| formula | symmetry | functional | remark | result |
|---|---|---|---|---|
| orthorhombic MoWIr2Co4 | Amm2 | GGA-PBEsol | another spin order may be lower | total magnetic moment 1.27 μB per formula unit |
| KScNiF$_{6}$ | No. 74 | r²SCAN | - | magnetic moment 0.00 μB/formula unit |